r2SCAN meta-GGA gives Ti6N5 (C2/m) a bandwidth of hyperbolic dispersion of 0.00 eV and a mean imaginary part of the interband dielectric function from 800 to 2500 nm of 55. HSE06 hybrid DFT gives the Li–Li complex (Li_Zn–Li_Zn) in GaInO4Zn (P2/m) (alloy in an ordered configuration) a M_tot (q = -1) of 1 Bohr magnetons and a M_tot (q = -2) of 0 Bohr magnetons. MACE-MPA-0 (machine-learned potential) predicts that V4IrNi3 (R-3m) has a volume of 12.9 Å³ per atom. PET-OMAD-S (machine-learned potential) gives AlInSe3 (R32) a volume of 22.8 Å³ per atom. r2SCAN meta-GGA predicts that Ca2IrO6Sr (P21/c) has a volume of 13.7 Å³ per atom. r2SCAN meta-GGA predicts that K2Mg(H2P2O7)2·2H2O (P-1) has a band gap pressure coefficient of 135 meV/GPa, a theoretical band-gap deformation potential dE_g/d ln V of -3.09 eV, a theoretical slope of the minimum direct gap vs. ln(V/V_0) of -2.68 eV and a bulk modulus under hydrostatic loading of 22.9 GPa. r2SCAN meta-GGA gives Fe2Ti3Zr (P4/mmm) a number of 4d electrons per zirconium atom in filled states of 3.4, a centroid of the occupied Zr 4d PDOS (E_F = 0) of -1.30 eV, a number of 3d electrons per titanium atom in filled states of 2.9, a centroid of the occupied Ti 3d PDOS (E_F = 0) of -1.78 eV, a number of 3d electrons per iron atom in filled states of 6.9 and a centroid of the occupied Fe 3d PDOS (E_F = 0) of -1.93 eV. r²SCAN + SOC predicts that CaO12Pd3Ti4 (Im-3) (remark: The undoped crystal's own electrons and holes change the coefficient by 10 μV/K or more up to 10¹⁹ per cm³ at 600 K and up to 10²⁰ at 900 K, and the second set's often at heavier doping and lower temperature too. Those values, of which some even have their sign reversed, hang on the gap, and on giving electrons and holes the same relaxation time. r2SCAN usually makes a gap too narrow. HSE06 gives these bands a gap of 2.12 eV; The holes are so heavy that they may hop rather than move in bands, which the calculation assumes) has a n_i at 600 K of 5.5e+17 per cm³ and a n_i at 900 K of 1.4e+19 per cm³. r2SCAN meta-GGA gives Na2P2PdSi (Ibam) a theoretical smallest valence-to-conduction band separation at the same k-point of 1.08 eV. HSE06 + SOC predicts that n-type carriers in Li8N2Se (I41md) has a (S²σ/τ)_max at T = 300 K subject to abs(S) ≥ 100 μV/K of 2.3 ×10¹⁰ W/(m K² s), a (S²σ/τ)_max at T = 600 K subject to abs(S) ≥ 100 μV/K of 6.4 ×10¹⁰ W/(m K² s) and a (S²σ/τ)_max at T = 900 K subject to abs(S) ≥ 100 μV/K of 34 ×10¹⁰ W/(m K² s). DFT (PBEsol) gives Al3Mg2Rh (R-3m) (at 10 gigapascals) an electronic DOS in a window of about ±0.2 eV centered on the Fermi energy of 0.310 states/eV per atom. r²SCAN+rVV10 predicts that C17H13ClN2O (P-1) has a number of 2p electrons per nitrogen atom in filled states of 3.4, a DOS-weighted average of E − E_VBM over occupied N 2p states of -5.38 eV, a number of 3p electrons per chlorine atom in filled states of 5.1 and a DOS-weighted average of E − E_VBM over occupied Cl 3p states of -3.93 eV. r2SCAN meta-GGA predicts that YCo5P3 (Cmcm) has a magnetic moment on the yttrium atom of -0.06 Bohr magnetons. r2SCAN meta-GGA gives MnSc2Si (Amm2) a color coordinate L* of 78, a colour parameter a* of -2, a CIE 1976 b* coordinate of 7 and a CIE 1976 a,b chroma of 7. r2SCAN meta-GGA gives PdSeS (C2/m) a worst-axis resistivity scaling figure of merit ρ_0 × λ of 538 ×10⁻¹⁶ Ω m². r2SCAN meta-GGA predicts that GaNb2V3 (R-3m) has a color coordinate L* of 82, a colour parameter a* of 1, a CIE 1976 b* coordinate of 5 and a CIE 1976 a,b chroma of 5. r²SCAN+rVV10 predicts that Fm-3m NiSi2(110) on Fm-3m BaO(100) has a shortest nearest-neighbor distance across the interface of 3.39 Å and an interface dipole of 1.39 eV. DFT (PBEsol) predicts that HfNi4Si4Ta (Cmmm) (at 20 gigapascals) has a lowest Γ-point phonon frequency excluding acoustic modes (imaginary reported as negative) of 103.7 1/cm. r2SCAN meta-GGA gives Au2LaSi2Y (P-3m1) an electric field gradient V_zz at La of -1.60 ×10²¹ V/m², a quadrupole asymmetry parameter for lanthanum of 0.00, an absolute value of the nuclear quadrupole coupling constant of lanthanum of 7.99 MHz, a highest-frequency La NQR line of 1.71 MHz, an electric field gradient V_zz at Y of -0.74 ×10²¹ V/m² and a quadrupole asymmetry parameter for yttrium of 0.00. vdW-DF2 predicts that AlInLi2S3Se (P1) has a formation energy referenced to the I-4 phases of Li2InAlSe4 and Li2InAlS4 of 3.642 meV per atom. r2SCAN meta-GGA gives Ag2AlGaO4 (I-4) a B/G ratio of 5.68, a compressional wave velocity of 4.99 km s⁻¹, a shear sound velocity of 1.88 km s⁻¹, a mean sound velocity v_m of 2.14 km s⁻¹, a T_D of 270 K and a theoretical minimum κ_L of 0.88 W/(m K). r2SCAN meta-GGA predicts that GaGe5HfMn6 (P6mm) has a d ln μ/d ln V of the magnetic moment μ of 1.02 and a bulk modulus under hydrostatic loading of 143 GPa. DFT (PBEsol) gives Ca2MoN3 (P-1) a directionally averaged hole effective mass (harmonic mean) of 1.438 m_0, a polycrystalline shear modulus in the Voigt-Reuss-Hill approximation of 41.01 GPa, a Young's modulus (Voigt–Reuss–Hill average) of 107.9 GPa, a polycrystalline Poisson's ratio ν (Hill average) of 0.316 and a v_L (polycrystal) of 6.096 km s⁻¹. r²SCAN+rVV10 gives ClF3Ge (P21) a volume of 17.9 Å³ per atom.